With r2SCAN, we obtain for Zr2CuZn16 in No. 160 an unscreened free-electron (Drude) plasma energy of 4.00 eV, a lowest unscreened intraband plasma energy over electric-field directions of 3.93 eV, a lowest bulk plasmon energy of 13.46 eV, a solar absorptance α_s (opaque) of 42 %, a daylight transmittance of a 10 nm film of 20 % and a hyperbolic bandwidth of 0.00 eV.
Calculations on ScFe6Si6 in P6/mmm with r2SCAN yield an unscreened free-electron (Drude) plasma energy of 2.12 eV, a lowest unscreened intraband plasma energy over electric-field directions of 1.81 eV, a lowest bulk plasmon energy of 19.81 eV, a solar absorptance α_s (opaque) of 47 %, a daylight transmittance of a 10 nm film of 25 % and a hyperbolic bandwidth of 0.00 eV.